Computed values

| crystal | symmetry | method | result |
|---|---|---|---|
| Fr4CmO4 | C2/m | r2SCAN+rVV10 | unit cell volume (18 atoms) 464.9 Å³ |
| TbTaO4 | C2/c | MACE-MPA-0 (machine-learned potential) | volume of the conventional unit cell (Z = 4) 305.5 Å³ |
| Tl<sub>2</sub>CaCl<sub>3</sub>F | Immm | r2SCAN+rVV10 | unit cell volume (Z = 2) 379.7 Å³ |
| HfTaN<sub>2</sub> | P-3m1 | r²SCAN | unit cell volume (4 atoms) 45.39 Å³; volume per atom 11.35 Å³ |